compound, space group, system, theory, remark, result
PdPt4Ag4, I4/mmm, -, DFT (LDA), -, electronic density of states near the Fermi level (within about 0.4 eV) 0.815 states/eV per atom
Sn2Ge3C, Cm, -, DFT-r2SCAN, -, electronic density of states near the Fermi level (within about 0.4 eV) 0.057 states/eV per atom
WTiMo2S8, Imm2, +1.6% uniaxial strain along [001], rev-vdW-DF2, -, electronic density of states near the Fermi level (within about 0.4 eV) 0.301 states/eV per atom; strain energy 2.489 meV per atom; uniaxial normal stress (compression negative) 2.961 GPa
Ba2Mn2CoNiP4, C222, -, DFT-HSE06, -, electronic density of states near the Fermi level (within about 0.4 eV) 0.267 states/eV per atom; highest phonon frequency at q = 0 for the cell used in the calculation 422.7 cm^-1; excess enthalpy over a mechanical mixture of I-4m2 BaMnCoP2 and I-4m2 BaMnNiP2 -9.597 meV per atom
cementite-type Cr3C, -, -, DFT-PBEsol, -, electronic density of states near the Fermi level (within about 0.4 eV) 0.840 states/eV per atom; Voigt–Reuss–Hill shear modulus 159.0 GPa; Hill-averaged Young's modulus 408.5 GPa; Poisson's ratio νH in the Hill approximation 0.284; longitudinal wave speed cL in a polycrystal 8.448 km/s; transverse elastic wave velocity in the polycrystal 4.637 km/s
Ba4Ga2O, P2_1/m, "neutral point defect V_{Ga} (6-fold site), 28-atom cell", r2SCAN+SOC, -, electronic density of states near the Fermi level (within about 0.4 eV) 0.708 states/eV per atom
La6AlBi, P4/mmm, -, optPBE-vdW, -, electronic density of states near the Fermi level (within about 0.4 eV) 1.297 states/eV per atom
Au2AgIn2Sn, P-4m2, "neutral Sn-on-Ag antisite, 24-atom cell", r2SCAN+SOC, doubtful, electronic density of states near the Fermi level (within about 0.4 eV) 0.311 states/eV per atom
TaCo2Al, Fm-3m, "point defect Au_{Co}, 1 in 16", DFT-r2SCAN, -, electronic density of states near the Fermi level (within about 0.4 eV) 0.183 states/eV per atom; spin polarisation in the vicinity of the Fermi level 59.01 %; cell spin magnetic moment 18 μ_B; highest spin moment of any atom 1.357 μ_B
Ca4IrCu, C2/c, -, LDA (VWN), -, electronic density of states near the Fermi level (within about 0.4 eV) 0.538 states/eV per atom
ScAuCd, P4/mmm, -, WC, -, electronic density of states near the Fermi level (within about 0.4 eV) 0.550 states/eV per atom
Sc4ZrCu, P4/mmm, -, DFT-r2SCAN, -, electronic density of states near the Fermi level (within about 0.4 eV) 1.228 states/eV per atom